{"compound": "NbW4Mo5", "space_group": "P4/mmm", "method": "BLYP", "cell volume V (Z = 1) [Å³]": 167.6}
{"compound": "Pt4TiGa3Ge4", "space_group": "P-43m", "method": "hybrid DFT (HSE06)", "cell volume V [Å³]": 211.7, "number of atoms in the cell": 12}
{"compound": "bismite (Bi2O3)", "method": "DFT (r2SCAN)", "cell volume V (20 atoms) [Å³]": 334.0}
{"compound": "Al4NP2Sb", "space_group": "P-4m2", "method": "DFT (PBEsol)", "cell volume V (Z = 1) [Å³]": 151.5}
{"compound": "Eu4PtPd", "space_group": "C2/m, no. 12", "method": "DFT (PBEsol)", "cell volume V (12 atoms) [Å³]": 384.6}
{"compound": "Hf3V4N7", "space_group": "C2/m, no. 12", "method": "DFT (r2SCAN)", "cell volume V (Z = 2) [Å³]": 285.6, "volume per atom [Å³]": 10.20}
{"compound": "LaAuSb", "space_group": "P6_3mc, no. 186", "method": "MACE-MPA-0 (machine-learned potential)", "cell volume V (6 atoms) [Å³]": 166.4, "volume per atom [Å³]": 27.73}
{"compound": "Hg2SeS", "space_group": "P-4m2, no. 115", "method": "DFT (LDA)", "cell volume V (4 atoms) [Å³]": 105.7}
{"compound": "LaCu2As2", "space_group": "Fmmm, no. 69", "method": "DFT (PBEsol)", "cell volume V (20 atoms) [Å³]": 362.8}
{"compound": "Mg3Te2Se", "space_group": "Immm", "method": "SevenNet-l3i5 (machine-learned potential)", "cell volume V (12 atoms) [Å³]": 296.2}
{"compound": "Hf2AlO", "space_group": "P6_3/mmc, no. 194", "method": "MACE-MPA-0 (machine-learned potential)", "cell volume V [Å³]": 125.1, "number of formula units Z": 2, "volume per atom [Å³]": 15.64}
{"compound": "stannite Cu2HgGeS4", "space_group": "I-42m", "method": "DFT (PBEsol)", "cell volume V [Å³]": 311.4, "number of atoms in the cell": 16}
{"compound": "CeNiBC", "space_group": "P4/nmm, no. 129", "method": "DFT (r2SCAN)", "cell volume V [Å³]": 100.2, "number of formula units Z": 2}
{"compound": "Zr4Ni3Pd", "space_group": "Pmm2", "method": "DFT (r2SCAN)", "cell volume V (8 atoms) [Å³]": 137.7, "volume per atom [Å³]": 17.21}
{"compound": "SnBiTe3", "space_group": "R-3, no. 148", "method": "HSE06+D3(BJ)", "cell volume V (hexagonal axes, Z = 6) [Å³]": 988.9}
{"compound": "KGaSTe", "space_group": "R3m, no. 160", "method": "DFT (PBEsol)", "cell volume V (hexagonal axes) [Å³]": 405.8, "number of atoms in the cell": 12}